Ti2VO4 (space group Fdd2) | r2SCAN+U | density 4.71 g/cm³ | energy above competing phases 49 meV/atom
Ag2Ta4O11 (space group R-3c), substitutional Ni impurity at the Ta site, at (0, 0, 0) on the 6b Wyckoff position | r2SCAN with HSE06 band edges | unpaired electrons (charge +1) 0.00 | unpaired electrons (charge 0) 1 | unpaired electrons (charge -1) 0.00 | unpaired electrons (charge -2) 1 | unpaired electrons (charge -3) 2